First-principles data

We ran r2SCAN on In6YLa (space group P4/mmm) and found that its magnetic moment per formula unit is 0.00 μB.
We ran r2SCAN+rVV10 on LuAgCs2Cl6 (space group Fm-3m) and found that its total magnetic moment per formula unit is 0.00 μB.